Calculations on Sc2CrMnCSi2 (Cm) (Cm order with 33% unlike pairs) with GGA-PBEsol yield a volume of 13.7 Å³ per atom.

Calculations on a neutral V_Pt center in La3Ni2Pt2Ge4 (Immm) (Pt-rich) with r²SCAN yield a unrelaxed formation energy of 2.09 eV and a change of net moment of 0.0 μB.

Calculations on HfV2Pd9 (I4/mmm) with r²SCAN yield a largest spin moment within a sphere of 1.63 μB.

Calculations on Na3BaEu2BiSb2 (Amm2) with r2SCAN+rVV10 yield an electron effective mass of 0.29 electron masses.

Calculations on 2H-niobium(IV) selenide (P63/mmc) (scheme: MBD-FI, parts: layers) with HSE06+MBD-FI (on r2SCAN+rVV10's structures) yield an exfoliation energy in HSE06+MBD-FI of 21.6 meV/Å².

Calculations on Fe3Rh4Ge (P4/mmm) with r²SCAN yield a site moments (Rh) of 0.21 μB.

Calculations on C14 YOs2 with r²SCAN yield a mean Bader charge (Y) of 1.68 e and a mean Bader charge (Os) of -0.84 e.

Calculations on RhPt12Sn3 (P4/mmm) with r²SCAN yield an electrons per atom (filled shells, Sn 5p) of 2.5 and a band centre from the Fermi level (filled shells, Sn 5p) of -5.38 eV.